Task: estimate the DFT (r2SCAN) result for YbW4C4 (space group I4/m).
Answer: D_calc 14.17 g/cm3, energy relative to competing phases 42 meV/atom, cohesive energy 7.31 eV/atom and electronic density of states at the Fermi level N(EF) 0.49 per eV per atom